| Formula | Space group | Functional | Remark | Result |
|---|---|---|---|---|
| delta-Ni2Al3 | P-3m1 | DFT-PBE | - | unit cell volume (Z = 1) 69.42 Å³; volume per atom 13.88 Å³ |
| YNi2Be3 | P6/mmm | DFT-r2SCAN | - | unit cell volume (Z = 1) 73.20 Å³ |
| TiTaN2 | No. 166 | DFT-PBE | - | unit cell volume (hexagonal axes) 122.4 Å³; number of formula units Z 3 |
| Hg3Zn3Se3STe2 | No. 8 | PET-OMat-S (machine-learned potential) | - | unit cell volume 682.4 Å³; number of atoms in the cell 24 |
| InAlO3 | R3c | DFT-PBEsol | - | unit cell volume (hexagonal axes) 306.4 Å³; number of atoms in the cell 30 |
| Ce2Ir3PdSi4 | No. 115 | DFT-PBEsol | - | unit cell volume 168.4 Å³; number of formula units Z 1 |
| Mn2CoNi12 | No. 12 | vdW-DF2 | - | unit cell volume (30 atoms) 359.7 Å³ |
| Sr4BiSb | Fmm2 | MACE-MPA-0 (machine-learned potential) | - | unit cell volume (24 atoms) 927.6 Å³; volume per atom 38.65 Å³ |
| Sc3B5N8 | No. 156 | PBE+D3(BJ) | - | unit cell volume (Z = 1) 158.6 Å³ |
| GaAlBAs3 | No. 8 | HSE03 | - | unit cell volume (Z = 2) 234.2 Å³ |
| MnCoNi6 | No. 225 | DFT-r2SCAN | - | unit cell volume (Z = 4) 347.8 Å³; volume per atom 10.87 Å³ |
| Rb3As2Cl9 | No. 194 | DFT-r2SCAN | - | unit cell volume 807.2 Å³; number of atoms in the cell 28; volume per atom 28.83 Å³ |
| Ga2Ge2Se5 | Pna21 | DFT-r2SCAN | - | unit cell volume 945.7 Å³; number of formula units Z 4; volume per atom 26.27 Å³ |
| YPb3 | No. 221 | DFT-PBE | - | unit cell volume (Z = 1) 116.7 Å³; volume per atom 29.17 Å³ |
| Co4Fe4PdPt3Ni4 | No. 12 | EAM (force field) | - | unit cell volume 379.6 Å³; number of formula units Z 2 |
| W3S5Te | No. 8 | r2SCAN+D3(BJ) | - | unit cell volume 349.2 Å³; number of formula units Z 2 |
| MgPtF6 | R-3 | DFT-r2SCAN | - | unit cell volume (hexagonal axes) 294.0 Å³; number of atoms in the cell 24 |
| NaZnCdInS4 | No. 1 | DFT-PBEsol | doubtful: it relaxed to a cell whose proportions differ from the given one's by over 8% | unit cell volume 189.6 Å³; number of formula units Z 1 |
| TaGe | No. 71 | DFT-r2SCAN | - | unit cell volume (8 atoms) 139.1 Å³ |
| PtAgCuAl | No. 47 | EAM (force field) | doubtful: it relaxed to a cell whose proportions differ from the given one's by over 8% | unit cell volume 58.49 Å³; number of formula units Z 1 |
| PbGd2I2 | P-3m1 | r2SCAN+rVV10 | - | unit cell volume (Z = 1) 181.8 Å³ |
| Nb6Al7 | No. 166 | DFT-PBEsol | - | unit cell volume (hexagonal axes) 625.3 Å³; number of formula units Z 3 |
| Cs2MnSnSe4 | No. 70 | r2SCAN+rVV10 | - | unit cell volume (Z = 8) 2238 Å³ |
| KV3O6 | No. 15 | r2SCAN+U | - | unit cell volume (Z = 4) 568.8 Å³ |